L21 TbAg2In
functional: r2SCAN meta-GGA
unit cell volume (16 atoms): 335.8 Å³

SnSb7 (space group R3m)
functional: SevenNet-0 (machine-learned potential)
cell volume (hexagonal axes): 769.5 Å³
number of formula units Z: 3
volume per atom: 32.06 Å³

Mo2S3Se (space group P-3m1)
functional: MACE-MPA-0+D3(BJ) (machine-learned potential)
unit cell volume: 220.3 Å³
number of formula units Z: 2

HfCu2Au2 (space group R-3m)
functional: r2SCAN meta-GGA
conventional cell volume (hexagonal axes, 15 atoms): 232.2 Å³
volume per atom: 15.48 Å³

Ge3SeS5 (space group Cc)
functional: HSEsol
unit cell volume: 949.3 Å³
number of atoms in the cell: 36
volume per atom: 26.37 Å³

AgBC4P2N2 (space group Cmm2)
functional: DFT (PBEsol)
unit cell volume: 438.6 Å³
number of formula units Z: 2
volume per atom: 21.93 Å³

Sc5Se6 (space group C2/m)
functional: r2SCAN meta-GGA
volume of the conventional unit cell (Z = 2): 479.6 Å³

Mg4RhAu (space group P4/mmm)
functional: SCAN+rVV10
unit-cell volume: 103.1 Å³
number of formula units Z: 1

tetrataenite (NiFe)
functional: DFT (PBEsol)
conventional cell volume: 21.53 Å³
number of formula units Z: 1

zircon-type yttrium arsenate
functional: DFT (PBEsol)
unit cell volume (24 atoms): 314.3 Å³
volume per atom: 13.09 Å³

PbIn2O5 (space group Pnma)
functional: r2SCAN meta-GGA
conventional cell volume: 430.4 Å³
number of atoms in the cell: 32
volume per atom: 13.45 Å³

V2WNb2 (space group R-3m)
functional: DFT (PBEsol)
cell volume (hexagonal axes): 229.0 Å³
number of atoms in the cell: 15

Nb2FePdSn2 (space group I-42d)
functional: DFT (PBE)
cell volume (24 atoms): 458.2 Å³

LaRh2Cu4 (space group I4/mmm)
functional: DFT (PBEsol)
volume of the conventional unit cell (Z = 2): 207.4 Å³

In8As7P (space group F-43m)
functional: r²SCAN+rVV10
conventional cell volume: 1777 Å³
number of formula units Z: 4
volume per atom: 27.77 Å³

Ta2MoZn (space group Fm-3m)
functional: DFT-LDA
volume of the unit cell (Z = 4): 251.0 Å³
volume per atom: 15.69 Å³